| Compound | Symmetry | Theory | Remark | Result |
|---|---|---|---|---|
| Fm-3m Cu(111) on P-31m BaSb2O6(11-20) | - | r2SCAN+rVV10 with HSE06 band edges | this method failed a lab check: a barrier's change between two metals on one substrate | electron Schottky barrier 1.37 eV; hole Schottky barrier 3.49 eV |
| YbFe2Ge2 | I4/mmm | r²SCAN | - | average Yb Bader charge 1.44 e; average Fe Bader charge 0.19 e; average Ge Bader charge -0.91 e |